Calculations on the interface of InP with GaSb0.5625P0.4375, strained to In0.5625Al0.4375As (001) with HSE06 + SOC yield a conduction band discontinuity ΔE_c (positive if higher in GaSb0.5625P0.4375) of 0.378 eV, a valence band discontinuity ΔE_v (positive if higher in InP) of -0.768 eV, a calculated bandgap of InP of 1.355 eV and a calculated bandgap of GaSb0.5625P0.4375 of 0.965 eV.